First-principles data

We ran GGA-PBE on 24R-zinc sulfide in R3m, #160 and found that its unit cell volume (hexagonal axes, 48 atoms) is 969.1 Å³.